* trigonal CoZr₄N₄ in P3m1: DFT (r2SCAN) cell volume 112.3 Å³, number of atoms in the cell 9
* tetragonal Ce₂BiN₂ in I4/mmm: r2SCAN+rVV10 cell volume (10 atoms) 212.8 Å³, volume per atom 21.28 Å³
* LaLuS2 in P4/mmm: DFT (r2SCAN) cell volume (Z = 1) 90.51 Å³
* Th2Zn17 in R-3m: DFT (r2SCAN) cell volume (hexagonal axes, Z = 3) 909.1 Å³, volume per atom 15.95 Å³
* tetragonal CaAgAu₂Ga in I-4m2: DFT (r2SCAN) cell volume 209.0 Å³, number of formula units Z 2
* cubic Au₃PS₄ in P-43m: hybrid DFT (HSE06) cell volume 170.2 Å³, number of formula units Z 1
* rhombohedral Ni₂CoTeO₆ in R3: r2SCAN+U cell volume (hexagonal axes, 30 atoms) 317.1 Å³, volume per atom 10.57 Å³
* HfWO4 in Pc: DFT (r2SCAN) cell volume 131.0 Å³, number of formula units Z 2
* orthorhombic EuB₂O₃F₂ in Pnc2: r2SCAN+rVV10 cell volume 152.6 Å³, number of atoms in the cell 16
* IrPb2 in Fm-3m: revTPSS cell volume 284.6 Å³, number of formula units Z 4
* tetragonal Ti₄AuIn₃ in P4/mmm: DFT (PBEsol) cell volume (Z = 1) 143.2 Å³
* La6ZnPbC2 in P4/mmm: PBE+D3 cell volume (Z = 1) 280.8 Å³
* stishovite (SiO₂): DFT (r2SCAN) cell volume (6 atoms) 46.75 Å³
* rhombohedral ordered ZnS₀.₆Se₀.₄ in R3m: optB88-vdW cell volume (hexagonal axes) 654.5 Å³, number of atoms in the cell 30
* rocksalt YN: DFT (PBE) cell volume (Z = 4) 118.0 Å³, volume per atom 14.74 Å³
* cubic SnPd₂Cu in Fm-3m: HISS+SOC cell volume 245.2 Å³, number of formula units Z 4
* hexagonal Ta₂CS in P6₃/mmc: DFT (r2SCAN) cell volume (8 atoms) 109.2 Å³
* tetragonal SrCu₂O₄ in I4₁/a: DFT (PBE) cell volume (Z = 4) 348.6 Å³
* trigonal Hf₃CoNi₂Si₃ in P3m1: SevenNet-0 (machine-learned potential) cell volume (Z = 1) 146.4 Å³
* rhombohedral Sn₃Si₄Ge₇ in R3m: DFT (PBE) cell volume (hexagonal axes, 42 atoms) 1059 Å³
* tetragonal Hf₃Ni₂Zn in P4/mmm: DFT (PBEsol) cell volume 96.13 Å³, number of atoms in the cell 6
* tetragonal CsHg₄Cl₅ in I4/mmm: DFT (PBE) cell volume (20 atoms) 647.0 Å³
* rocksalt EuTe in Fm-3m: rVV10 cell volume 279.3 Å³, number of atoms in the cell 8
* rhombohedral Pt₄Pb₇Sb in R3: WC cell volume (hexagonal axes, Z = 3) 923.7 Å³
* hexagonal Ir₃Pt₂Cu₃ in P-6m2: DFT (r2SCAN) cell volume 109.2 Å³, number of formula units Z 1, volume per atom 13.65 Å³
* cubic ZrZn in Pm-3m: DFT (r2SCAN) cell volume (2 atoms) 36.70 Å³
* InGe3N5 in Pna21: DFT (r2SCAN) cell volume (36 atoms) 479.2 Å³
* tetragonal AuAg₂Sn in I-4m2: r2SCAN+rVV10 cell volume 148.3 Å³, number of formula units Z 2, volume per atom 18.54 Å³
* monoclinic Hg₂Zn₃STe₄ in Cm: DFT (r2SCAN) cell volume 586.4 Å³, number of formula units Z 2, volume per atom 29.32 Å³
* Mn3Rh2Se8 in C2/m: hybrid DFT (HSE06) (remark: not the ground state) cell volume 581.1 Å³, number of atoms in the cell 26
* monoclinic Al₅GaSe₆ in Cm: r2SCAN+D3(BJ) cell volume 594.7 Å³, number of atoms in the cell 24
* rhombohedral NbMo₃₁O₄₈ in R3: r2SCAN+U cell volume (hexagonal axes, Z = 3) 2887 Å³